Calculated properties

Task: estimate the r2SCAN result for tetragonal ordered MgIn0.8Ga0.2 (space group P4/mmm).
Answer: convex hull distance ΔE_hull 10 meV per atom, cohesive energy per atom 2.23 eV/atom, density of states at the Fermi level 0.36 per eV per atom, γ_band 1.70 mJ/(mol K²) and theoretical density 4.94 g/cm3

Task: estimate the PBEsol+DMFT result for PtRh4Au4 (space group I4/mmm).
Answer: Sommerfeld coefficient 57.348 mJ/(mol K²)

Q: What does r²SCAN+rVV10 give for orthorhombic Rb2AgVS4 (space group Fddd)?
A: The S_vib(50 K) is 57.6 J/(mol K), the S_vib(100 K) is 127.2 J/(mol K), the S_vib(200 K) is 229.6 J/(mol K), the S_vib(298 K) is 299.2 J/(mol K), the S_vib(600 K) is 432.0 J/(mol K) and the S_vib(1000 K) is 532.0 J/(mol K).

Task: estimate the r2SCAN result for delafossite AgRhO2 (space group R-3m).
Answer: molar heat capacity at constant volume at 50 K 16.8 J/(mol K), molar heat capacity at constant volume at 100 K 34.0 J/(mol K), molar heat capacity at constant volume at 200 K 60.8 J/(mol K), molar heat capacity at constant volume at 298 K 76.4 J/(mol K), molar heat capacity at constant volume at 600 K 92.8 J/(mol K) and molar heat capacity at constant volume at 1000 K 97.2 J/(mol K)

Q: What does r2SCAN give for Ag9In4 with 7 of 36 Ag atoms replaced by Zn and 3 of 16 In atoms by Sb (remark: it fails the test of stability)?
A: The volume change on formation from the elements is -4.89 %, the formation energy relative to the pure elements is 0.00188 eV/atom and the energy relative to competing phases is 0.074 eV/atom.

Task: estimate the PBEsol+DMFT result for MnCo (space group P4/mmm) (remark: not the ground state).
Answer: Sommerfeld coefficient 18.120 mJ/(mol K²)

Task: estimate the r²SCAN, harmonic result for tetragonal Ni5Zn2Sn (space group I4/mmm).
Answer: r2SCAN first phonon gap ω_top/ω_bottom (no gap = 1) 1, zero-point energy (r2SCAN) 32.7 meV per atom and r²SCAN-calculated S_vib at 298 K 250.4 J/(mol K)

Q: What does PBEsol+DMFT give for hexagonal LiZrPd2 (space group P63/mmc)?
A: The Sommerfeld coefficient is 4.844 mJ/(mol K²).

Q: What does r2SCAN give for hexagonal Ca3NiGa3Ge2 (space group P-62m)?
A: The convex hull distance ΔE_hull is 77 meV per atom, the cohesive energy per atom is 3.58 eV/atom, the density of states at the Fermi level is 0.27 per eV per atom, the γ_band is 5.76 mJ/(mol K²) and the theoretical density is 5.01 g/cm3.

Q: What does r2SCAN give for hexagonal Hf2MnAl3 (space group P63/mmc)?
A: The convex hull distance ΔE_hull is 0.0 meV per atom, the cohesive energy per atom is 4.94 eV/atom, the density of states at the Fermi level is 0.46 per eV per atom, the γ_band is 6.48 mJ/(mol K²), the theoretical density is 8.05 g/cm3 and the formation energy per atom including spin-orbit coupling is -0.491 eV/atom.

Task: estimate the r²SCAN, harmonic result for hexagonal Sc2GeN (space group P63/mmc).
Answer: r2SCAN first phonon gap ω_top/ω_bottom (no gap = 1) 1.19, zero-point energy (r2SCAN) 51.5 meV per atom and r²SCAN-calculated S_vib at 298 K 96.0 J/(mol K)

Q: What does r2SCAN give for orthorhombic CrPd5Au6 (space group Immm)?
A: The convex hull distance ΔE_hull is 11 meV per atom, the cohesive energy per atom is 3.83 eV/atom, the density of states at the Fermi level is 0.46 per eV per atom, the γ_band is 13.0 mJ/(mol K²), the theoretical density is 15.12 g/cm3 and the formation energy per atom including spin-orbit coupling is -0.135 eV/atom.